DFT results

When YLi3B2N4 in P-3m1 is calculated with PBEsol, at the ground state's structure, the Ce(III) 5d level depth below E_C (est.) is 0.60 eV.